A neutral iron vacancy (VFe) in Fe3Ga4 (C2/m, No. 12) (site 4i at 0.49 0 0.31, Fe-rich) was studied in r2SCAN meta-GGA, where its unrelaxed defect formation energy equals 1.13 eV and its change in total magnetic moment equals 2.1 Bohr magnetons.
Within r2SCAN meta-GGA, a neutral ruthenium vacancy (VRu) in Bi2Ru2O7 (bismuth ruthenium oxide) (Fd-3m, No. 227) (Ru-rich) (remark: Another defect let the crystal relax to a form that is 3 meV per atom lower, so the crystal may be unstable, though in a metal so small a gain may come from the sampling of k-points) is found to have an unrelaxed defect formation energy of 6.34 eV.
Within r2SCAN meta-GGA, a neutral silicon vacancy (VSi) in BaPdSi (P2_13, No. 198) (Si-rich) is found to have an unrelaxed defect formation energy of 2.69 eV and a change in total magnetic moment of 0.0 Bohr magnetons.
A neutral Ni vacancy in Sc3NiSi3 (C2/m) (Ni-rich) was studied in r2SCAN meta-GGA, where its unrelaxed defect formation energy equals 2.23 eV and its change in total magnetic moment equals 0.0 Bohr magnetons.
Within r2SCAN meta-GGA, a neutral Ni vacancy in Y10NiAl3 (P63/mmc) (Ni-rich) is found to have an unrelaxed defect formation energy of 1.56 eV and a change in total magnetic moment of 1.9 Bohr magnetons.
Within r2SCAN meta-GGA, a neutral copper vacancy (VCu) in delafossite LaCuO2 (R-3m, No. 166) (Cu-rich) is found to have an unrelaxed defect formation energy of 2.46 eV and a change in total magnetic moment of 1 Bohr magnetons.
A neutral lanthanum vacancy (VLa) in LaY3O6 (Ia-3, No. 206) (La-rich) was studied in r2SCAN meta-GGA, where its unrelaxed defect formation energy equals 14.61 eV and its change in total magnetic moment equals 1 Bohr magnetons.
Within r2SCAN meta-GGA, a neutral cobalt vacancy (VCo) in gamma-brass Co2Zn11 (Co-rich) is found to have an unrelaxed defect formation energy of 0.86 eV and a change in total magnetic moment of -1.5 Bohr magnetons.